Simulation summary

1. LiGeBO4 in I-4, Pm on Li's site, in the growth that favours it most: r2SCAN with HSE06 band edges (remark: further charges may be stable) formation energy with Fermi level in mid gap 2.61 eV
2. trigonal SrNpHfO6 in P-31c, no. 163: r2SCAN+U nearest neighbours (Np–O) 2.07 Å, nearest neighbours (Hf–O) 2.09 Å, nearest neighbours (Sr–O) 2.56 Å